Computed values

crystal; space group; system; method; result
BaCaBi₂Sb₂; Cm; -; PET-OMAD-S (machine-learned potential); lowest optical phonon at the zone centre (negative if imaginary) 33.38 cm⁻¹
Ti₂AlCu; P4mm; -; DFT (PBEsol); "lowest optical phonon at the zone centre (negative if imaginary) 156.1 cm⁻¹; resistivity from phonons at 300 K (in the basal plane) 54.55 μΩ cm; resistivity from phonons at 300 K (along c) 68.38 μΩ cm; electron-phonon coupling constant λ 0.661; electrons' mean free path at 300 K 2.853 nm"
Mo₃Ti; Pm3̄n; -; DFT (r2SCAN); lowest optical phonon at the zone centre (negative if imaginary) 124.1 cm⁻¹
Ca₂SrPBi; P4/mmm; -; MACE-MPA-0 (machine-learned potential); lowest optical phonon at the zone centre (negative if imaginary) -26.85 cm⁻¹
zinc-blende CdTe; -; +3% biaxial strain in the (001) plane, other dimensions held; DFT (PBEsol); lowest optical phonon at the zone centre (negative if imaginary) 126.0 cm⁻¹
V2TaNbC4; P4/mmm; -; MACE-MPA-0 (machine-learned potential); lowest optical phonon at the zone centre (negative if imaginary) 110.1 cm⁻¹
Nb2RuC; P63/mmc; -; MACE-MPA-0 (machine-learned potential); lowest optical phonon at the zone centre (negative if imaginary) 43.18 cm⁻¹
CuAu-type NaBi; -; at 1 GPa; DFT (PBEsol); lowest optical phonon at the zone centre (negative if imaginary) 110.0 cm⁻¹